According to Boltzmann equation in PET-MAD, on a structure that the potential relaxed and DFT didn't, orthorhombic AlAsO4 (space group Cmmm, No. 65) (temperature: 300, grain: 20) has a κl,avg (grain size 20 nm, 300 K, MLIP-BTE) of 13.98 W/m·K.